When MgAl₄ [P1̄, #2] is calculated with PBEsol, the unit cell volume (Z = 1) is 86.43 Å³.

When AuBiH4 [Cmmm] is calculated with LDA, the unit cell volume (12 atoms) is 148.4 Å³.

When Ba₂UCdO₆ [Fm3̄m, #225] is calculated with HSE06, the unit cell volume (Z = 4) is 644.0 Å³.

We ran r2SCAN on Ta₃NbC₂N₂ [I4/mmm, #139] and found that its unit cell volume is 174.2 Å³, its number of formula units Z is 2 and its volume per atom is 10.89 Å³.

We ran PBEsol on RuNi4Al5 [P4/mmm] and found that its unit cell volume is 120.7 Å³ and its number of formula units Z is 1.

We ran HSE06 on MgHf₂In [P4/mmm, #123] and found that its unit cell volume is 85.71 Å³ and its number of formula units Z is 1.

We ran WC on LuZnGa₂ [P4/mmm, #123] and found that its unit cell volume (Z = 1) is 69.49 Å³.

When Ba₃Mn₄Rh₂As₆ [I4/mmm, #139] is calculated with r2SCAN, the unit cell volume (Z = 2) is 681.3 Å³.

We ran PBEsol on Ag2CoBr4 [I-42m] and found that its unit cell volume (Z = 2) is 405.6 Å³.

When CaMgNH [P3m1, #156] is calculated with r2SCAN, the unit cell volume (Z = 1) is 55.72 Å³.

We ran HSE06 on La6InGe2 [P-62m] and found that its unit cell volume (Z = 1) is 279.5 Å³.

We ran B3LYP on CrGe₂ [P6₂22, #180] and found that its unit cell volume (9 atoms) is 126.7 Å³.

When Mg₂GeZnO₄ [P4mm, #99] is calculated with PBEsol, the unit cell volume (8 atoms) is 89.61 Å³.

When TiNbSi₂Te₂ [P4mm, #99] is calculated with r2SCAN+rVV10, the unit cell volume is 123.9 Å³ and the number of atoms in the cell is 6.

When LiLuPdGe [F4̄3m, #216] is calculated with PBEsol, the unit cell volume is 256.6 Å³ and the number of atoms in the cell is 16.

We ran r2SCAN+rVV10 on rubidium aluminate [Fd3̄m, #227] and found that its unit cell volume (32 atoms) is 512.3 Å³.

When Hf₂C [P3̄m1, #164] is calculated with r2SCAN, the unit cell volume (Z = 1) is 49.38 Å³.

We ran r2SCAN+U on Ag₂Fe₂ZrO₅ [P6₃/mmc, #194] and found that its unit cell volume is 261.2 Å³ and its number of atoms in the cell is 20.

When BaSrMg2SeS3 [Pmm2] is calculated with r2SCAN, the unit cell volume is 201.9 Å³, the number of formula units Z is 1 and the volume per atom is 25.23 Å³.

When BaCaBO₃F [P6̄, #174] is calculated with MS1, the unit cell volume is 106.2 Å³ and the number of atoms in the cell is 7.

When BaHgO₂ [R3̄m, #166] is calculated with PET-MAD-S 1.6+D3(BJ) (machine-learned potential), the unit cell volume (hexagonal axes) is 282.4 Å³, the number of formula units Z is 3 and the volume per atom is 23.53 Å³.

We ran rev-vdW-DF2 on KHCl₂ [P6₃/mmc, #194] and found that its unit cell volume is 234.5 Å³ and its number of formula units Z is 2.

We ran r2SCAN on FeGa8Sn7F40 [C2] and found that its unit cell volume (Z = 2) is 1596 Å³ and its volume per atom is 14.25 Å³.

We ran r2SCAN on YAuZnIn [F-43m] and found that its unit cell volume is 326.3 Å³ and its number of atoms in the cell is 16.